DFT results

According to r2SCAN+rVV10, C₁₈H₁₇NO₃S in P1̄, #2 has a me* of 3.70 m₀.

At the r2SCAN+rVV10 level, mercuric sulfide in Fddd, #70 shows a bulk modulus (K) of 15.1 GPa. In experiments on HgS (phase not stated), the bulk modulus is 68.6 GPa.